monoclinic CuTi<sub>2</sub>O<sub>2</sub>(PO<sub>4</sub>)<sub>2</sub> (P2<sub>1</sub>/c, #14), at T = 600 K by r²SCAN => cubic force at classical thermal amplitudes (% of harmonic) 19, percentage share of four-phonon interactions in the scattering of heat-conducting phonons 27, wave-like tunneling share of κ<sub>L</sub> in percent 41
tetragonal CaNiAgSi<sub>2</sub> (I-4m2, #119) by HSE12s => softest optical mode frequency at q = 0 (negative if unstable) 107.6 1/cm